| crystal | space group | theory | result |
|---|---|---|---|
| In3GaN4 | P6_3mc | PET-OMAD-S (machine-learned potential) | volume of the conventional unit cell 230.4 Å³; number of atoms in the cell 16; volume per atom 14.40 Å³ |
| Cu2CdGeTe4 | I-42m | HSE06+D3 | cell volume V (16 atoms) 437.6 Å³; volume per atom 27.35 Å³ |
| AlGaSe2Te | R3m | PET-OMAD-S+D3(BJ) (machine-learned potential) | volume of the conventional unit cell (hexagonal axes) 350.6 Å³; number of formula units Z 3 |
| Na2Fe2OTe2 | I4/mmm | HSE | cell volume (14 atoms) 286.9 Å³ |